Calculated properties

cubic IrPPt [F-43m] by DFT-r2SCAN -> enthalpy of formation -0.4 eV/atom
orthorhombic SSe3SnZr [Pmn21] by r2SCAN+rVV10 -> enthalpy of formation -1.0 eV/atom
LuSc7RuPd5CuAu [P4/nmm] by DFT-r2SCAN -> enthalpy of formation -0.8 eV/atom
orthorhombic BaPdSr3 [Cmmm] by r2SCAN+rVV10 -> enthalpy of formation -0.3 eV/atom
orthorhombic Ni3Ti2 [Cmcm] by DFT-PBEsol -> enthalpy of formation -0.4 eV/atom
orthorhombic AgY2Zn3 [Fmmm] by DFT-r2SCAN -> enthalpy of formation -0.4 eV/atom
tetragonal AlNp2Rh2 [P4/mbm] by DFT-r2SCAN -> enthalpy of formation -0.6 eV/atom
tetragonal Pt3Zn [I4/mmm] by PET-OMat-S (machine-learned potential) -> enthalpy of formation -0.3 eV/atom
hexagonal NTi3 [P6322] by DFT-r2SCAN -> enthalpy of formation -1.1 eV/atom
monoclinic Ge2O3S [Cm] by DFT (LDA) (remark: doubtful: it includes the strain energy of another functional's geometry) -> enthalpy of formation -1.4 eV/atom
trigonal IrNaS2 [P-3m1] by DFT-PBEsol -> enthalpy of formation -0.7 eV/atom
Sc2Si [P4/nmm] by DFT-r2SCAN -> enthalpy of formation -0.7 eV/atom
hexagonal Fr3SeTe [P-6] by PBEsol+SOC (remark: doubtful: it includes the strain energy of another functional's geometry) -> enthalpy of formation -0.9 eV/atom
orthorhombic Hf2O8TaTi [C222] by DFT-HSE06 (remark: not the ground state; doubtful: it includes the strain energy of another functional's geometry) -> enthalpy of formation -3.3 eV/atom
orthorhombic K2PdSe10 [Pbam] by BEEF-vdW -> enthalpy of formation -0.4 eV/atom
ZrMnZn3Hg [R3m] by DFT-r2SCAN (remark: doubtful) -> enthalpy of formation -0.1 eV/atom
orthorhombic CaCl2 [Pnnm] by optB88-vdW -> enthalpy of formation -2.7 eV/atom; vs expt.: formation enthalpy = -795.8 kJ/mol (hydrophilite, 298.15 K)
tetragonal Hf2La2O5Se2 [I4/mmm] by SevenNet-0 (machine-learned potential) -> enthalpy of formation -3.1 eV/atom
orthorhombic CaCu2GaSi [Imm2] by DFT-r2SCAN -> enthalpy of formation -0.3 eV/atom
orthorhombic Cl3HgTl [Pnma] by r2SCAN+D4 -> enthalpy of formation -1.0 eV/atom
hexagonal CSTi2 [P63/mmc] by DFT (LDA) (remark: doubtful: it includes the strain energy of another functional's geometry) -> enthalpy of formation -1.5 eV/atom
triclinic FeMn5Ni8Pt2 [P-1] by DFT-PBEsol -> enthalpy of formation 0.0 eV/atom
Na3TaNb2O6 [P63/mmc] by DFT-r2SCAN -> enthalpy of formation -2.5 eV/atom
tetragonal ordered Cs0.5Rb0.5HCl2 [I422] by vdW-DF3-opt2 -> enthalpy of formation -1.4 eV/atom
La2Pd3GaAs4 [P-4m2] by DFT-r2SCAN -> enthalpy of formation -0.9 eV/atom
orthorhombic CuEuSScSe2 [Cmcm] by DFT-r2SCAN -> enthalpy of formation -1.7 eV/atom
monoclinic H3Tb [C2/m] by DFT-r2SCAN -> enthalpy of formation -0.7 eV/atom
monoclinic BiPSe4 [C2/c] by r2SCAN+rVV10 -> enthalpy of formation -0.1 eV/atom
ScB12H12 [C2/c] by DFT-r2SCAN -> enthalpy of formation -0.3 eV/atom
Ca2RhN2 [I4/mmm] by optB88-vdW -> enthalpy of formation -0.8 eV/atom
triclinic C16H12CoN8 [P-1] by r2SCAN+rVV10 -> enthalpy of formation 0.1 eV/atom
monoclinic B5BaKO9 [P21/c] by SCAN -> enthalpy of formation -2.8 eV/atom